Formula; Space group; System; Functional; Remark; Result
orthorhombic BiSn2; Fmmm; -; r2SCAN+rVV10; -; "lightness in the CIE L*a*b* color space 94; CIELAB red-green coordinate a* 0.00; b* 0.00; C*_ab 0.00"
tetragonal Bi2MoTi4; I4/mcm; -; DFT (r2SCAN); -; "maximum sphere-projected spin moment 0.58 μ_B; energy of the lowest competing magnetic order relative to the lowest altermagnetic order -3.8 meV per magnetic atom"
orthorhombic In5TiSc6; Cmmm; -; DFT (r2SCAN); -; density of states at the Fermi energy 0.56 per eV per atom
Cu2ZnSiSe4; I-42m; holes; HSE06+SOC; -; "S at carrier concentration 1e+18 cm⁻³ and T = 300 K 464 uV/K; S at carrier concentration 1e+19 cm⁻³ and T = 300 K 280 uV/K; S at carrier concentration 1e+20 cm⁻³ and T = 300 K 138 uV/K; S at carrier concentration 1e+21 cm⁻³ and T = 300 K 59 uV/K"
rutile germanium(IV) oxide; P42/mnm; +3% shear strain between [001] and [110]; SOGGA11; -; "elastic strain energy 3.837 meV/atom; shearing stress 4.285 GPa"
mullite-type Mn2YO5; -; -; r2SCAN+U; -; "dE_g/dP 6.2 meV/GPa; calculated V(dE_g/dV) -1.05 eV; calculated rate of change of the minimum vertical gap with the natural logarithm of volume -0.97 eV; d ln M/d ln V 0.29; bulk modulus under hydrostatic loading 169 GPa"
MnHg3Se4; P-43m; spins ferromagnetic; DFT (r2SCAN); -; "DOS within ~0.4 eV of E_F 0.056 states/eV per atom; spin polarization near the Fermi level 88.61 %; largest on-site spin moment 4.372 μ_B"
orthorhombic CuS; Cmcm; holes; r2SCAN+SOC; The undoped crystal's own electrons and holes change the coefficient by 10 μV/K or more up to 10²¹ per cm³ at 300 K, up to 10²¹ at 600 K and up to 10²¹ at 900 K, and the second set's often at heavier doping and lower temperature too. Those values hang on the overlap, and on giving electrons and holes the same relaxation time. r2SCAN can close a real gap. HSE06 gives these bands no gap; "S at carrier concentration 1e+18 cm⁻³ and T = 900 K 24 uV/K; S at carrier concentration 1e+19 cm⁻³ and T = 900 K 24 uV/K; S at carrier concentration 1e+20 cm⁻³ and T = 900 K 24 uV/K; S at carrier concentration 1e+21 cm⁻³ and T = 900 K 21 uV/K"
DyMnB4; Pbam; -; DFT (r2SCAN); metallic, and in good metals electrons carry most of the heat; "bulk-to-shear modulus ratio 0.99; longitudinal wave speed c_L 7.81 km/s; speed of sound (transverse waves) 5.12 km/s; mean sound speed 5.61 km/s; Debye temperature (Θ_D) 784 K; minimum lattice thermal conductivity κ_min 2.2 W/m-K"
SrZr0.25Hf0.75O3–BiSc0.75In0.25O3 heterointerface, (001) orientation, at the in-plane lattice constant of SrZr0.25Hf0.75O3; -; -; a dielectric-dependent hybrid+SOC; -; "valence-band offset (SrZr0.25Hf0.75O3 minus BiSc0.75In0.25O3) -1.170 eV; calculated E_g(SrZr0.25Hf0.75O3) 6.275 eV; calculated E_g(BiSc0.75In0.25O3) 3.457 eV"
monoclinic RuNaRbO3; C2/c; -; DFT (r2SCAN); -; calculated bandgap 0.8 eV
monoclinic Ba4Te2SeS; P2/m; conduction electrons; r2SCAN+SOC; -; "S at carrier concentration 1e+18 cm⁻³ and T = 300 K -497 uV/K; S at carrier concentration 1e+19 cm⁻³ and T = 300 K -301 uV/K; S at carrier concentration 1e+20 cm⁻³ and T = 300 K -126 uV/K; S at carrier concentration 1e+21 cm⁻³ and T = 300 K -33 uV/K"
SrMgAsBr; R-3m; -; r2SCAN+rVV10; -; ΔH_f -1.6 eV per atom
tetragonal Sn4Ir3MgSr2; P-4m2; -; DFT (r2SCAN); -; "⟨V_Bader⟩(Sr) 19.0 Å3; ⟨V_Bader⟩(Mg) 6.8 Å3; ⟨V_Bader⟩(Ir) 29.2 Å3; ⟨V_Bader⟩(Sn) 24.8 Å3"
a-AlN; -; H_i, mean over sites, Fermi level at the valence band's top, against H2 molecules; hybrid DFT (HSE06); "this method failed its lab check in oxides; a learned potential made the glass"; "E_f (q = +1) -2.52 eV; E_f (q = -1) 2.80 eV"
cubic Al2CuPt; Fm-3m; -; DFT (r2SCAN); -; calculated band gap in the presence of spin-orbit coupling 0.00 eV